{"compound": "tetragonal NaRuFeP2", "space_group": "I-4m2, no. 119", "method": "PBEsol+DMFT", "electronic specific heat coefficient [mJ/(mol K²)]": 10.710}
{"compound": "monoclinic Sr5PtAg2", "space_group": "C2/c, no. 15", "method": "r2SCAN meta-GGA", "formation energy relative to the convex hull [meV atom⁻¹]": 40, "cohesive energy (E_coh) [eV atom⁻¹]": 2.94, "Fermi-level density of states [per eV per atom]": 0.55, "bare Sommerfeld coefficient [mJ/(mol K²)]": 10.40, "ρ_calc [g/cm^3]": 4.85, "ΔEf with SOC [eV atom⁻¹]": -0.370}